Calculated properties

tetragonal Al5RhTi (space group P4/mmm) was studied in r²SCAN, where its density of states within about 0.2 eV of the Fermi level equals 0.352 states/eV per atom.
trigonal Ag2KRbPo2 (space group P-3m1) was studied in r2SCAN+rVV10, where its states at Fermi level with spin-orbit coupling equals 0.001 per eV per atom.
tetragonal Tc2SrBaO6 (space group P4/mmm) was studied in HSE06, where its computed least direct gap equals 2.86 eV, its density equals 6.78 g/cm³ and its energy above competing phases equals 6 meV/atom.
cubic PtPdLaCa (space group F-43m) was studied in r²SCAN, where its states at Fermi level with spin-orbit coupling equals 0.53 per eV per atom.
triclinic Pb2AgBaF8 (space group P-1) was studied in r²SCAN, where its magnetic moment equals 0.00 μB/atom.
triclinic Nb10Sr22O47 (space group P1) was studied in r²SCAN, where its mean Bader basin volume (Sr) equals 17.0 Å³, its mean Bader basin volume (Nb) equals 10.3 Å³ and its mean Bader basin volume (O) equals 15.9 Å³.
The Te_{Se} defect (site 1 of 3) in orthorhombic ordered Cd0.25Hg0.75Se (space group Pmn21) (sublattice concentration 1/16) was studied in HISS, where its computed widest gap near the Fermi level equals 0.612 eV and its computed gap between filled and empty levels equals 0.612 eV.
Within r²SCAN, triclinic ordered Hf0.0625Zr0.9375O2 (space group P1) is found to have a density of 6.04 g/cm³, an energy above competing phases of 0 meV/atom and a cohesive energy of 7.55 eV/atom.